Simulation summary

amorphous Si70La25Zr5 oxide; r2SCAN+rVV10 (remark: a learned potential made the glass); Cahill-Pohl minimum thermal conductivity at 300 K 0.89 W/(m·K); Cahill minimum lattice thermal conductivity κ_min at high temperature 0.99 W/(m·K); longitudinal acoustic (LA) sound velocity v_LA 4.95 km/s; transverse elastic wave velocity 2.74 km/s
amorphous Si-Ge-B-O (cation ratio Si:Ge:B = 62:24:14); r2SCAN+rVV10 (remark: a learned potential made the glass); Cahill-Pohl minimum thermal conductivity at 300 K 0.90 W/(m·K); Cahill minimum lattice thermal conductivity κ_min at high temperature 1.0 W/(m·K); longitudinal acoustic (LA) sound velocity v_LA 5.09 km/s; transverse elastic wave velocity 2.94 km/s
amorphous B0.544C0.456:H (32 at.% H, 2.208 g/cc); r2SCAN+rVV10 (remark: a learned potential made the glass; the glass is under strong stress); Cahill-Pohl minimum thermal conductivity at 300 K 2.0 W/(m·K); Cahill minimum lattice thermal conductivity κ_min at high temperature 4.3 W/(m·K); longitudinal acoustic (LA) sound velocity v_LA 12.0 km/s; transverse elastic wave velocity 6.72 km/s
amorphous Bi-W-Te-O (cation ratio Bi:W:Te = 46:40:14); r2SCAN+rVV10 (remark: a learned potential made the glass); Cahill-Pohl minimum thermal conductivity at 300 K 0.47 W/(m·K); Cahill minimum lattice thermal conductivity κ_min at high temperature 0.49 W/(m·K); longitudinal acoustic (LA) sound velocity v_LA 2.72 km/s; transverse elastic wave velocity 1.48 km/s
amorphous In2Ga2ZnO7; r2SCAN+rVV10 (remark: a learned potential made the glass); Cahill-Pohl minimum thermal conductivity at 300 K 0.93 W/(m·K); Cahill minimum lattice thermal conductivity κ_min at high temperature 1.0 W/(m·K); longitudinal acoustic (LA) sound velocity v_LA 4.90 km/s; transverse elastic wave velocity 2.58 km/s
amorphous Nb-Al-La-O (cation ratio Nb:Al:La = 37:35:28); r2SCAN+rVV10 (remark: a learned potential made the glass); Cahill-Pohl minimum thermal conductivity at 300 K 0.95 W/(m·K); Cahill minimum lattice thermal conductivity κ_min at high temperature 1.1 W/(m·K); longitudinal acoustic (LA) sound velocity v_LA 5.30 km/s; transverse elastic wave velocity 2.79 km/s
amorphous Ta-Ti-Ge-Nb-O (cation ratio Ta:Ti:Ge:Nb = 50:22:20:8); r2SCAN+rVV10 (remark: a learned potential made the glass); Cahill-Pohl minimum thermal conductivity at 300 K 0.77 W/(m·K); Cahill minimum lattice thermal conductivity κ_min at high temperature 0.83 W/(m·K); longitudinal acoustic (LA) sound velocity v_LA 4.07 km/s; transverse elastic wave velocity 2.27 km/s
amorphous Al-Sn-In-Ga-O (cation ratio Al:Sn:In:Ga = 40:30:20:10); r2SCAN+rVV10 (remark: a learned potential made the glass); Cahill-Pohl minimum thermal conductivity at 300 K 1.1 W/(m·K); Cahill minimum lattice thermal conductivity κ_min at high temperature 1.3 W/(m·K); longitudinal acoustic (LA) sound velocity v_LA 5.96 km/s; transverse elastic wave velocity 3.13 km/s